According to SevenNet-l3i5 (machine-learned potential), tetragonal Hf₃Mn₃Ru₄Ir₂ (space group P4/mmm) has a unit cell volume (Z = 1) of 189.9 Å³.
At the MACE-MPA-0 (machine-learned potential) level, triclinic SiGeO₄ (space group P1) shows a unit cell volume of 252.1 Å³ and a number of atoms in the cell of 18.
According to r²SCAN, hexagonal CaNi₄Si (space group P6̄m2) has a unit cell volume of 81.30 Å³ and a number of formula units Z of 1.
At the AM05 level, cubic AgLaYAl (space group F4̄3m) shows a unit cell volume of 404.4 Å³ and a number of formula units Z of 4.
According to GGA-PBEsol, cubic V₂NbFe (space group Fm3̄m) has a unit cell volume of 209.3 Å³, a number of formula units Z of 4 and a volume per atom of 13.08 Å³.
According to HSE06, KMgAlAs2 (space group Cccm) has a unit cell volume of 517.8 Å³, a number of formula units Z of 4 and a volume per atom of 25.89 Å³.
According to PET-MAD-S 1.6 (machine-learned potential), cubic gold(I) sulfide (space group Pn3̄m) has a unit cell volume (Z = 2) of 148.9 Å³ and a volume per atom of 24.81 Å³.
At the GGA-PBEsol level, tetragonal Sc₂NiGa (space group P4/mmm) shows a unit cell volume (Z = 1) of 66.99 Å³ and a volume per atom of 16.75 Å³.